Simulation summary

Crystal; Space group; System; Method; Result
potassium platinum antimonide (K2PtSb2); Cmcm, #63; (1 0 0) face, 13.8 Å thick film; mBEEF; E_vac − E_CBM 2.54 eV
intermetallic MgGa6Al; P4/mmm, #123; -; DFT-r2SCAN; "stiffness coefficient c11 92.9 GPa; stiffness coefficient c12 28.2 GPa; stiffness coefficient c13 50.7 GPa; stiffness coefficient c33 114 GPa; stiffness coefficient c44 -4.0 GPa; stiffness coefficient c66 8.3 GPa"